At the r2SCAN+rVV10 level, TlBiS$_{2}$ (thallium bismuth disulfide) [#166] shows a density of 7.41 g/cm³, an energy above competing phases of -23 meV/atom and a cohesive energy of 3.26 eV/atom.
According to HSE, Li3 O4 Ru1 [#217] has a calculated least direct gap of 2.79 eV.
According to PET-OMat-S (machine-learned potential), As1 In1 N1 V1 [#160] has a lowest optical phonon at the zone centre (negative if imaginary) of 17.19 cm⁻¹.
At the r2SCAN+rVV10 level, Br1 Ca1 F1 Te1 [#129] shows a width of the clear window above the lowest plasmon of 0.00 eV, a width of the hyperbolic range of photon energy of 1.00 eV, a chroma C* of 8, a lightness L* of 60, a redness a* of -7 and a yellowness b* of 3.
At the GW (G0W0 from LDA) level, antifluorite disodium telluride shows a calculated smallest direct gap of 3.338 eV.
According to r²SCAN, Ga1 Ge2 [#141] has a volume of 23.1 Å³ per atom.
According to r2SCAN+rVV10, Ca1 Cu2 S2 [#164] has a static dielectric constant of 12.1.
At the GGA-PBE level, Al3 Cu1 Pt1 [#156] shows a formation energy of -0.59 eV per atom.
According to a learned potential, quasi-harmonic to first order, on a structure that the potential relaxed and DFT didn't, B2 Ir5 Mg2 Zn1 [#127] has a mean linear thermal expansion at 300 K by a learned potential of 8.3 10⁻⁶/K, a mean linear thermal expansion from 300 to 1000 K by a learned potential of 9.1 10⁻⁶/K, a mean Grüneisen parameter at 300 K by a learned potential of 1.96, a thermal pressure coefficient at 300 K by a learned potential of 5.50 MPa/K, a thermal expansion along a at 300 K by a learned potential of 8.7 10⁻⁶/K and a thermal expansion along b at 300 K by a learned potential of 8.7 10⁻⁶/K.
According to r²SCAN, I1 Pd1 Te1 [#131] has a net magnetic moment of 0.00 μB per atom.
At the r2SCAN, of the electrons alone, at long wavelengths level, Lu$_{2}$Te$_{3}$ (lutetium sesquitelluride) [#70] shows a birefringence of 0.034 and a refractive index of 2.931.
According to r²SCAN, β-strontium carbodiimide has a density of 3.08 g/cm³, an energy above competing phases of -415 meV/atom and a cohesive energy of 5.73 eV/atom.
At the GGA-PBE level, chalcopyrite CuGaTe2 [I-42d] shows a net magnetic moment of 0.00 μB per atom.
According to GGA-PBEsol, P substituting for S in Tl3SbS3 [R3m] (1 in 12) (remark: doubtful: the moment doesn't fit the electron count, so bands are partly filled on this k-mesh) has a net spin moment of the cell of 0.826 μB and a largest spin moment on one atom of 0.221 μB.
According to HSE, KMgP [P63/mmc] has a net magnetic moment of 0.00 μB per atom.
At the GGA-PBE level, beta-CsCrI3 [Pbcn] shows a density of 4.45 g/cm³, an energy above competing phases of 58 meV/atom and a cohesive energy of 2.57 eV/atom.
At the r²SCAN level, Ni1 Se2 Zr1 [#156] shows a calculated band gap of 0.42 eV.
At the r²SCAN level, Li4Os2O7 [P-1] shows a largest atomic moment of 1.10 μB, a magnetisation of 0.00 T and a lead of parallel spins over the best other order of -262 meV per magnetic atom.
At the r2SCAN+rVV10 level, B2 O6 Ti1 Tl2 [#148] (spin polarization neglected) shows a bulk modulus of 37 GPa.
At the GGA-PBE level, tetragonal PdO [P42/mmc] (at 5 GPa) shows a lowest optical phonon at the zone centre (negative if imaginary) of 151.2 cm⁻¹.
At the GFN1-xTB (tight binding) level, C7 Ge1 [#215] shows an energy of mixing from Ge and C in the Fd-3m structure of 960.3 meV/atom.
According to GGA-PBE, ordered NiGe$_{0.5}$Si$_{0.5}$ (100) [#4] (9.3 Å slab) has a work function of 4.58 eV.
According to r2SCAN+D4, AsOCl [P4/nmm] has a density of 4.43 g/cm³ and an energy above competing phases of 281 meV/atom.
At the HSE level, Ag4 O9 Y4 [#160] shows a band gap by HSE06 of 0.71 eV.